Computed values

According to r2SCAN meta-GGA, MgSiAsP (I212121) (remark: signs depend on the cell's orientation) has a Pockels tensor component r63 of 2.57 pm/V, a Pockels tensor component r41 of 2.52 pm/V and a Pockels tensor component r52 of 2.46 pm/V.
According to r2SCAN+rVV10, a (010)-oriented AlGaSe2Te surface (Cc, No. 9) has an E_surf of 0.4 J m⁻².
At the r2SCAN meta-GGA level, AgGa3Y2 (P3m1, No. 156) shows a zz component of the Ag electric-field-gradient tensor in its principal axis system of 9.58 ×10²¹ V/m² and a quadrupole asymmetry parameter for silver of 0.00.
According to r2SCAN+rVV10, C10H22Br2N4O2 (P-1) has a me* of 5.40 m_e.
At the r2SCAN shifted to the HSE06 gap level, BaF6Pd (R-3m, No. 166) shows a refractive index for 589 nm light polarised normal to the c axis of 1.72 and a refractive index along the c axis at 589 nm of 1.78.
At the r2SCAN with HSE06 band edges level, a Ti substitutional on Ta in GeO6Ta2 (Cc, No. 9) (Wyckoff site 4a, (x, y, z) = (0.16, 0.25, 0.37), atomic chemical potentials minimizing the defect formation energy) shows a formation energy with the Fermi level at midgap of 0.43 eV.
According to r2SCAN+U, Ba3NpO9Pu2 (P-3m1, No. 164) has a maximum spin moment within an atomic sphere of 3.55 μB.
According to r2SCAN meta-GGA, Ag3P11 (Cm) (remark: signs depend on the cell's orientation) has a clamped-ion electro-optic coefficient r42 of 1.45 pm/V, a clamped-ion electro-optic coefficient r23 of 1.36 pm/V, a clamped-ion electro-optic coefficient r33 of -1.34 pm/V, a clamped-ion electro-optic coefficient r62 of -0.34 pm/V, a clamped-ion electro-optic coefficient r21 of -0.34 pm/V and a clamped-ion electro-optic coefficient r11 of -0.43 pm/V.